Computed values

We ran r²SCAN on TiFeIr4Zn2 (space group P4/mmm) and found that its C11 is 423 GPa, its C12 is 127 GPa, its C13 is 198 GPa, its C33 is 352 GPa, its C44 is 145 GPa and its C66 is 77.4 GPa.